Calculated properties

According to r2SCAN, Lu2ZnO4 in C2/m, No. 12 has an electron Frohlich coupling of 2.06, an electron polaron binding of 126 meV, an electron polaron mass of 0.76 m_e, a hole Frohlich coupling of 3.99, a hole polaron binding of 251 meV and a mean longitudinal polar phonon of 60 meV. At the r2SCAN+SOC level, hole transport in SnGe(PO4)2 in C2/m, No. 12 shows a Seebeck coefficient at 300 K (doping 1e+18 per cm³) of 704 μV/K, a Seebeck coefficient at 300 K (doping 1e+19 per cm³) of 506 μV/K, a Seebeck coefficient at 300 K (doping 1e+20 per cm³) of 309 μV/K and a Seebeck coefficient at 300 K (doping 1e+21 per cm³) of 128 μV/K. According to vdW-DF-cx, the (1 0 0) Rh2In2Sn surface in P4/mbm, No. 127 (d_slab = 7.1 Å) has a work function of 4.60 eV. At the r2SCAN level, Fe5Ni in P4/mmm, No. 123 shows a unscreened plasma energy of free electrons of 6.65 eV, a least unscreened plasma energy over polarisations of 6.21 eV, a lowest plasmon of 8.75 eV, a plasmonic quality −ε1/ε2 at 633 nm of 0.14, a sunlight absorbed by an opaque piece of 36 % and a daylight through a 10 nm film of 22 %. According to r2SCAN with hybrid band edges, GaN with an a-LaO0.91N0.39 overlayer (remark: a learned potential made the glass) has a hole barrier of -0.686 eV. At the r2SCAN with HSE06 band edges level, the point defect Pt(Ta) in B-tantalum pentoxide (defect formation energy minimized over growth conditions) shows a formation energy with Fermi level in mid gap of 1.49 eV. According to r2SCAN+rVV10 with HSE06 band edges, CsICl2(12-32) (R-3m) covered by CaS(100) (Fm-3m), fit 2 has a valence offset (film less substrate) of 1.95 eV and a conduction offset (film less substrate) of 2.14 eV. At the r2SCAN level, the (1 1 1) HfFeRhGa surface in F-43m, No. 216 (outermost layer Fe, subsurface Ga) shows a work function of 3.71 eV. At the r2SCAN+rVV10 level, C26H36N2O2 in P-1, No. 2 shows an elastic constant (C11) of 17.0 GPa, an elastic constant (C12) of 8.9 GPa, an elastic constant (C13) of 5.4 GPa, an elastic constant (C22) of 19.1 GPa, an elastic constant (C23) of 7.5 GPa and an elastic constant (C33) of 42.0 GPa. At the r2SCAN level, Mg2InSn3 in Cmmm, No. 65 shows a density of 5.84 g/cm³. According to r2SCAN, MoIr2Zn in P4/mmm, No. 123 has a states at the Fermi level per eV per atom of its element (Mo 4d) of 0.66, a states at the Fermi level per eV per atom of its element (Ir 5d) of 0.50 and a states at the Fermi level per eV per atom of its element (Zn 3d) of 0.017. At the r2SCAN+rVV10 level, Rb5Te2I2 in Cmce, No. 64 shows a formation energy of -1.37 eV/atom. According to r2SCAN+U, CaCo(AsO4)F in C2/c, No. 15 has an electrons per atom (filled shells, Co 3d) of 7.2, a band centre from the valence band top (filled shells, Co 3d) of -2.16 eV, an electrons per atom (filled shells, As 4s) of 0.5, a band centre from the valence band top (filled shells, As 4s) of -9.05 eV, an electrons per atom (filled shells, As 4p) of 1.2 and a band centre from the valence band top (filled shells, As 4p) of -5.41 eV. According to r2SCAN, LaPtAlO6 in P312 (at 300 K) has a lattice thermal conductivity of 3.9 W/(m K), an isotopically pure lattice thermal conductivity of 3.9 W/(m K), a lattice thermal conductivity in 100 nm grains of 3.1 W/(m K), a lattice thermal diffusivity of 1.6 mm²/s, an isochoric heat capacity of 2.41 MJ/(m³ K) and a heat capacity weighted anharmonic linewidth percent of frequency of 1.7. According to PBEsol, the (110) surface of Co5GeSi4 in P4/m (13.6 Å film) has a surface energy of 1.27 J/m2. According to optB86b-vdW, the point defect Ir(Nb) in CrB-type niobium monoboride (1 of 14 replaced) (remark: doubtful: it includes the strain energy of another functional's geometry) has a substitution energy of 1.90 eV. At the B3LYP level, Zn2SiS4 in I-4, No. 82 shows a computed band gap of 3.84 eV. According to r2SCAN, LiNaPb2Br5Cl in P1 has a hole mass (harmonic mean over directions) of 1.343 m_e and an energy of mixing from LiNaPb2Cl6 and LiNaPb2Br6 in the R3 structure of 0.956 meV/atom. At the r2SCAN+rVV10 level, Sr3AlSb3 in Pnma, No. 62 shows a mean Bader basin volume (Sr) of 21.3 Å³, a mean Bader basin volume (Al) of 12.4 Å³ and a mean Bader basin volume (Sb) of 52.3 Å³. According to r2SCAN+rVV10, C11H10F2O2 in P-1 has a mean Bader basin volume (C) of 9.1 Å³, a mean Bader basin volume (H) of 6.2 Å³, a mean Bader basin volume (O) of 16.3 Å³ and a mean Bader basin volume (F) of 16.1 Å³. According to r2SCAN+rVV10, TaSb in P4/nmm, No. 129 has a nearest neighbours (Ta–Sb) of 2.83 Å. According to DD-RSH-CAM, the point defect Al(Ge) in Ge(SeO3)2 in Pa-3, No. 205 has a transition level above valence band (+1/0) of 1.44 eV, a transition level below conduction band (+1/0) of 5.51 eV, a transition level above valence band (0/-1) of 1.74 eV and a transition level below conduction band (0/-1) of 5.21 eV. According to r2SCAN, Hf2MnRh in P4/mmm, No. 123 has a quadrupole coupling size (Mn) of 22.4 MHz, a highest NQR line (Mn) of 6.71 MHz, a field gradient Vzz (Rh) of 7.85 ×10²¹ V/m² and a field gradient's asymmetry (Rh) of 0.00. At the r2SCAN+rVV10 level, C15H9NO4 in P-1, No. 2 shows an energy above hull of 369 meV/atom, a cohesive energy of 5.37 eV/atom and a density of 1.59 g/cm³. At the PBEsol, for the best-conducting or the mean polarisation level, Sc3AsTe2 in C2/m, No. 12 (wavelength: 555, thickness: 200) (remark: above a zero of ε1 at 1.27 eV that is too damped to count) shows an energy of the lowest plasmon for the best-conducting or the mean polarisation of 16.49 eV. According to r2SCAN, LiBaLuO3 in Cmcm, No. 63 has a mean Bader basin volume (Li) of 2.7 Å³, a mean Bader basin volume (Ba) of 23.2 Å³, a mean Bader basin volume (Lu) of 12.0 Å³ and a mean Bader basin volume (O) of 15.5 Å³. At the MACE-MPA-0 (machine-learned potential) level, A15 Mo3Ge in Pm-3n, No. 223 shows a formation energy of -0.16 eV/atom. As measured, it has a formation enthalpy of -21 kJ/mol. According to r2SCAN+rVV10, LaAu2Bi in Fm-3m, No. 225 has a states at Fermi level with spin-orbit coupling of 0.32 per eV per atom. According to r2SCAN+rVV10, BaCu2ZrSe4 in I222, No. 23 has a field gradient Vzz (Ba) of 5.23 ×10²¹ V/m², a field gradient's asymmetry (Ba) of 0.41, a quadrupole coupling size (Ba) of 29.9 MHz, a highest NQR line (Ba) of 15.3 MHz, a field gradient Vzz (Cu) of -7.09 ×10²¹ V/m² and a field gradient's asymmetry (Cu) of 0.08. According to r2SCAN+rVV10 with HSE06 band edges, the point defect S(i) in HgCd2S3 in Cmc2_1, No. 36 has a transition level above valence band (+2/+1) of 0.40 eV, a transition level below conduction band (+2/+1) of 1.21 eV, a transition level above valence band (+1/0) of 0.57 eV and a transition level below conduction band (+1/0) of 1.05 eV. At the r2SCAN+rVV10 level, SbH3SO4F6 in P-1, No. 2 shows an elastic constant (C24) of -1.4 GPa, an elastic constant (C25) of -1.6 GPa, an elastic constant (C26) of 1.9 GPa, an elastic constant (C34) of -0.3 GPa, an elastic constant (C35) of -0.3 GPa and an elastic constant (C36) of 2.7 GPa. According to r2SCAN, CsScO2 in I-42d, No. 122 has a mean electron effective mass of 0.41 m_e.